Y2RhSi (space group Amm2) by r2SCAN (remark: metallic, and in good metals electrons carry most of the heat) => κ_el at 300 K from the Wiedemann–Franz relation 9.7 W m⁻¹ K⁻¹, ratio of bulk modulus to shear modulus 3.08, speed of sound (longitudinal) 4.70 km s⁻¹, transverse acoustic velocity 2.24 km s⁻¹, mean sound speed 2.52 km s⁻¹, θ_Debye 268 K, glass limit of κ_lat 0.65 W m⁻¹ K⁻¹
hexagonal manganese monoantimonide by r2SCAN (remark: metallic, and in good metals electrons carry most of the heat) => κ_e at 300 K (Wiedemann–Franz, PBEsol) 33 W m⁻¹ K⁻¹, ratio of bulk modulus to shear modulus 1.59, speed of sound (longitudinal) 3.86 km s⁻¹, transverse acoustic velocity 2.26 km s⁻¹, mean sound speed 2.50 km s⁻¹, θ_Debye 268 K, glass limit of κ_lat 0.60 W m⁻¹ K⁻¹
hexagonal Mg6ScCa (space group P-6m2) by r2SCAN (remark: metallic, and in good metals electrons carry most of the heat) => κ_el at 300 K from the Wiedemann–Franz relation 42 W m⁻¹ K⁻¹, ratio of bulk modulus to shear modulus 2.17, speed of sound (longitudinal) 5.64 km s⁻¹, transverse acoustic velocity 3.01 km s⁻¹, mean sound speed 3.37 km s⁻¹, θ_Debye 344 K, glass limit of κ_lat 0.77 W m⁻¹ K⁻¹
orthorhombic In4Ni2CaSr (space group Amm2) by r2SCAN (remark: metallic, and in good metals electrons carry most of the heat) => κ_el at 300 K from the Wiedemann–Franz relation 38 W m⁻¹ K⁻¹, ratio of bulk modulus to shear modulus 1.81, speed of sound (longitudinal) 3.88 km s⁻¹, transverse acoustic velocity 2.19 km s⁻¹, mean sound speed 2.43 km s⁻¹, θ_Debye 257 K, glass limit of κ_lat 0.58 W m⁻¹ K⁻¹
tetragonal AlPd3 (space group P4/mbm) by r2SCAN (remark: metallic, and in good metals electrons carry most of the heat) => κ_e at 300 K (Wiedemann–Franz, PBEsol) 60 W m⁻¹ K⁻¹, ratio of bulk modulus to shear modulus 2.78, speed of sound (longitudinal) 5.11 km s⁻¹, transverse acoustic velocity 2.52 km s⁻¹, mean sound speed 2.83 km s⁻¹, θ_Debye 345 K, glass limit of κ_lat 0.95 W m⁻¹ K⁻¹
tetragonal NiThSi (space group I4_1md) by r2SCAN (remark: metallic, and in good metals electrons carry most of the heat) => κ_el at 300 K from the Wiedemann–Franz relation 9.3 W m⁻¹ K⁻¹, ratio of bulk modulus to shear modulus 3.09, speed of sound (longitudinal) 4.50 km s⁻¹, transverse acoustic velocity 2.14 km s⁻¹, mean sound speed 2.41 km s⁻¹, θ_Debye 267 K, glass limit of κ_lat 0.68 W m⁻¹ K⁻¹
orthorhombic Ti3AsN (space group Cmcm) by r2SCAN (remark: metallic, and in good metals electrons carry most of the heat) => κ_el at 300 K from the Wiedemann–Franz relation 16 W m⁻¹ K⁻¹, ratio of bulk modulus to shear modulus 1.78, speed of sound (longitudinal) 7.46 km s⁻¹, transverse acoustic velocity 4.23 km s⁻¹, mean sound speed 4.70 km s⁻¹, θ_Debye 591 K, glass limit of κ_lat 1.6 W m⁻¹ K⁻¹
YRhAu2 (space group I4/mmm) by r2SCAN (remark: metallic, and in good metals electrons carry most of the heat) => κ_e at 300 K (Wiedemann–Franz, PBEsol) 53 W m⁻¹ K⁻¹, ratio of bulk modulus to shear modulus 2.71, speed of sound (longitudinal) 3.96 km s⁻¹, transverse acoustic velocity 1.97 km s⁻¹, mean sound speed 2.21 km s⁻¹, θ_Debye 250 K, glass limit of κ_lat 0.64 W m⁻¹ K⁻¹
ZrNbSnC (space group P-3m1) by r2SCAN (remark: metallic, and in good metals electrons carry most of the heat) => κ_el at 300 K from the Wiedemann–Franz relation 31 W m⁻¹ K⁻¹, ratio of bulk modulus to shear modulus 1.71, speed of sound (longitudinal) 5.79 km s⁻¹, transverse acoustic velocity 3.32 km s⁻¹, mean sound speed 3.69 km s⁻¹, θ_Debye 428 K, glass limit of κ_lat 1.0 W m⁻¹ K⁻¹
antiperovskite InLa3N by r2SCAN+rVV10 (remark: metallic, and in good metals electrons carry most of the heat) => Wiedemann–Franz estimate of the electron thermal conductivity in r2SCAN at 300 K 18 W m⁻¹ K⁻¹, ratio of bulk modulus to shear modulus 1.53, speed of sound (longitudinal) 4.45 km s⁻¹, transverse acoustic velocity 2.63 km s⁻¹, mean sound speed 2.91 km s⁻¹, θ_Debye 290 K, glass limit of κ_lat 0.60 W m⁻¹ K⁻¹
hexagonal AgCuLa2Si2 (space group P-6m2) by r2SCAN (remark: metallic, and in good metals electrons carry most of the heat) => κ_e at 300 K (Wiedemann–Franz, PBEsol) 16 W m⁻¹ K⁻¹, ratio of bulk modulus to shear modulus 1.86, speed of sound (longitudinal) 4.80 km s⁻¹, transverse acoustic velocity 2.68 km s⁻¹, mean sound speed 2.99 km s⁻¹, θ_Debye 314 K, glass limit of κ_lat 0.71 W m⁻¹ K⁻¹
trigonal AlMg2Y3 (space group P-3m1) by r2SCAN (remark: metallic, and in good metals electrons carry most of the heat) => κ_el at 300 K from the Wiedemann–Franz relation 18 W m⁻¹ K⁻¹, ratio of bulk modulus to shear modulus 1.51, speed of sound (longitudinal) 5.16 km s⁻¹, transverse acoustic velocity 3.06 km s⁻¹, mean sound speed 3.39 km s⁻¹, θ_Debye 341 K, glass limit of κ_lat 0.72 W m⁻¹ K⁻¹